Calculated properties

[Stillinger-Weber (force field)] Cd3HgTe4 in Pmm2, no. 25: unit cell volume = 271.3 Å³, number of formula units Z = 1, volume per atom = 33.91 Å³
[PBEsol] CoAgCu3 in I4mm, no. 107: unit-cell volume = 122.8 Å³, number of atoms in the cell = 10, volume per atom = 12.28 Å³
[r²SCAN] Sn3Se4 in R-3m: conventional cell volume (hexagonal axes) = 572.5 Å³, number of formula units Z = 3
[Stillinger-Weber (force field)] Cd2SSe in I-42d: unit cell volume (16 atoms) = 419.6 Å³
[r²SCAN] Pt9AlSn2 in P4/mmm, no. 123: cell volume V = 189.8 Å³, number of formula units Z = 1
[r²SCAN+U] PtVO4 in I41md, no. 109: unit-cell volume = 248.6 Å³, number of atoms in the cell = 24, volume per atom = 10.36 Å³
[r²SCAN+U] RbCr2F6 in P212121, no. 19: volume of the conventional unit cell (Z = 4) = 616.7 Å³
[r²SCAN] InGa5AlSb7 in R3m, no. 160: unit cell volume (hexagonal axes, Z = 3) = 1252 Å³